At the PBE level, Pd2SiGe in P21 shows a unit-cell volume of 125.9 Å³, a number of atoms in the cell of 8 and a volume per atom of 15.74 Å³.
At the r2SCAN+SOC level, Tl2Mg6N in Fm-3m, cubic shows a cell volume V of 684.5 Å³ and a number of formula units Z of 4.
According to PBEsol, V7Ir in I4/mmm has a unit cell volume (16 atoms) of 207.0 Å³.
At the PBEsol level, VBGe2 in R3m, rhombohedral shows a conventional cell volume (hexagonal axes, 12 atoms) of 163.7 Å³ and a volume per atom of 13.65 Å³.
According to r2SCAN+U, YNi2F7 in P21/c has a unit cell volume of 932.0 Å³ and a number of atoms in the cell of 80.
According to r2SCAN+SOC, TiMo3C2P2 in P3m1 has a unit cell volume (Z = 1) of 100.7 Å³.
At the PBE level, AlGa5As5Sb in P3m1, trigonal shows a cell volume V of 298.9 Å³ and a number of atoms in the cell of 12.
According to PBEsol, Zn3S2Se in P3m1 has a cell volume V (Z = 1) of 121.2 Å³.
At the PBE level, Zr4OsIr2Cl2 in P-4m2 shows a unit cell volume of 191.7 Å³ and a number of atoms in the cell of 9.
At the PBEsol level, magnesium bismuthide in R-3c, rhombohedral shows a cell volume (hexagonal axes) of 840.4 Å³ and a number of formula units Z of 6.
At the r2SCAN level, HfBa2O4 in I4/mmm, tetragonal shows a unit cell volume (Z = 2) of 232.4 Å³ and a volume per atom of 16.60 Å³.
At the r2SCAN level, Pb2Er3Dy3B2 in R-3m, rhombohedral shows a unit cell volume (hexagonal axes, 30 atoms) of 745.5 Å³ and a volume per atom of 24.85 Å³.
According to CHGNet 0.3.0 (machine-learned potential), Mn3NaO6 in C2/m, monoclinic has a conventional cell volume of 261.1 Å³ and a number of atoms in the cell of 20.
According to PBE+U, CrAg2O2F in C2/m, monoclinic has a unit cell volume (24 atoms) of 327.8 Å³.
According to PBEsol, Cu2Ru4NbTa in I4/mmm, tetragonal has a unit cell volume of 220.6 Å³ and a number of formula units Z of 2.
At the BLYP level, Cu5Ge in C2/m shows a unit cell volume of 157.8 Å³, a number of atoms in the cell of 12 and a volume per atom of 13.15 Å³.
According to r2SCAN, Sn2W in P6222, hexagonal has a conventional cell volume (9 atoms) of 175.2 Å³ and a volume per atom of 19.47 Å³.
According to r2SCAN, Zn5Rb2P4 in Cmcm, orthorhombic has a unit cell volume (44 atoms) of 884.8 Å³ and a volume per atom of 20.11 Å³.
According to r2SCAN+D4, AlLa3C3 in Pnma, orthorhombic has a conventional cell volume (Z = 4) of 514.1 Å³.
At the PBE level, ZrHf2GeSe8 in R3m, rhombohedral shows a volume of the conventional unit cell (hexagonal axes) of 828.9 Å³, a number of formula units Z of 3 and a volume per atom of 23.02 Å³.
At the SCAN+rVV10 level, Cu3Se2 in R32, rhombohedral shows a volume of the conventional unit cell (hexagonal axes, Z = 3) of 245.0 Å³ and a volume per atom of 16.33 Å³.
According to r2SCAN+rVV10, C14H6K2O18Tb2 in P-1, triclinic has a unit-cell volume of 480.5 Å³ and a number of atoms in the cell of 42.
At the MACE-MPA-0 (machine-learned potential) level, Zn3Be2SSe4 in R3m, rhombohedral shows a unit cell volume (hexagonal axes) of 618.5 Å³ and a number of atoms in the cell of 30.
At the PBEsol level, MgSrSi in P4/nmm, tetragonal shows a unit cell volume of 151.1 Å³ and a number of formula units Z of 2.